Within MACE-MPA-0 (machine-learned potential), ordered Na0.5Li0.5VSe1.5S0.5 in No. 12 is found to have a mixing energy relative to NaLiV2S4 and NaLiV2Se4 in the P-3m1 structure of 11.28 meV per atom.